First-principles data

[MACE-MPA-0 (machine-learned potential)] LaMnSi in P4/nmm, No. 129: unit-cell volume (Z = 2) = 125.9 Å³
[DFT (PBEsol)] zirconium disulfide in Fm-3m, No. 225: unit-cell volume (12 atoms) = 237.0 Å³
[vdW-DF-cx] Ca4BiSe2I in I4/mmm, No. 139: unit-cell volume = 471.3 Å³, number of formula units Z = 2
[DFT (r2SCAN)] MgCdB4 in Pmmm: unit-cell volume = 61.98 Å³, number of atoms in the cell = 6
[SevenNet-0+D3(BJ) (machine-learned potential)] SnGeO4 in Pmn21: unit-cell volume = 131.6 Å³, number of formula units Z = 2
[r2SCAN+rVV10] Fe2CoPd2Ni in P4mm: unit-cell volume (Z = 1) = 75.49 Å³, volume per atom = 12.58 Å³
[PET-OMAD-S (machine-learned potential)] Nb2CSi in Pmmn: unit-cell volume (Z = 2) = 111.1 Å³, volume per atom = 13.89 Å³
[r2SCAN+D4] ZnNBr2 in P2/m, No. 10: unit-cell volume (Z = 2) = 237.5 Å³
[DFT (r2SCAN)] Pd2CuZn in P-1, No. 2: unit-cell volume = 55.23 Å³, number of formula units Z = 1
[DFT (r2SCAN)] BaCaBeSb2 in Cmc2_1, No. 36: unit-cell volume = 602.8 Å³, number of formula units Z = 4
[DFT (r2SCAN)] La4Pd3Sn in Pmm2, No. 25: unit-cell volume (Z = 1) = 219.5 Å³
[PET-MAD-S 1.6 (machine-learned potential)] ordered Mg0.5Cd0.5Te in P-4m2, No. 115: unit-cell volume = 137.6 Å³, number of atoms in the cell = 4
[DFT (r2SCAN)] Ti6Pb2O in P-3m1, No. 164: unit-cell volume = 149.5 Å³, number of formula units Z = 1, volume per atom = 16.61 Å³
[DFT (PBEsol)] CdZn3S2Se2 in Cm, No. 8: unit-cell volume = 353.0 Å³, number of formula units Z = 2
[DFT (PBEsol)] ScAgGe in P-6m2, No. 187: unit-cell volume = 108.8 Å³, number of atoms in the cell = 6, volume per atom = 18.13 Å³
[PBE+D3(BJ)] wurtzite boron phosphide: unit-cell volume (4 atoms) = 45.66 Å³